First-principles data

- CdZnSeS in P3m1: r2SCAN average phonon frequency of the Cd atoms 107 cm^-1, average phonon frequency of the Zn atoms 129 cm^-1, average phonon frequency of the Se atoms 160 cm^-1, average phonon frequency of the S atoms 238 cm^-1
- Fe2Ge3 in P-4c2, No. 116: HSEsol formation enthalpy 0.1 eV atom⁻¹
- WNi5Ir4 in P-1, No. 2: r2SCAN total DOS at the Fermi energy calculated with SOC 1.00 per eV per atom, atomization energy per atom with SOC 5.66 eV atom⁻¹
- LaMg2Ni2(100) surface in C2/m, No. 12, a half-occupied layer of La termination above Mg: r2SCAN work function Φ 2.5 eV
- C5H8N12O5 in P-1: HSE06 calculated minimum direct band gap 3.97 eV, calculated E_g (with SOC) 3.91 eV
- SnGe2Te3 in P3m1, No. 156: r2SCAN+rVV10 (remark: without scattering by electrons) average LTC at 300 K excluding isotope scattering, from r2SCAN Boltzmann transport calculations 1.40 W/mK, r2SCAN Boltzmann-transport lattice thermal conductivity κ_l along the best-conducting direction at 300 K 1.97 W/mK
- AgHg2InS4 in Cm, No. 8: PBEsol Hill shear modulus 15.52 GPa, VRH Young's modulus 42.71 GPa, ν (Hill average) 0.376, polycrystalline longitudinal sound velocity 3.509 km s⁻¹, polycrystalline shear wave velocity 1.564 km s⁻¹, Debye temperature from elastic wave velocities 180.7 K
- laitakarite (Bi4Se3) in R-3m, -4.5% uniaxial strain along [1-100], other dimensions held: MACE-MPA-0+D3(BJ) (machine-learned potential) lowest ω_opt(Γ) (< 0 if imaginary) 36.56 cm^-1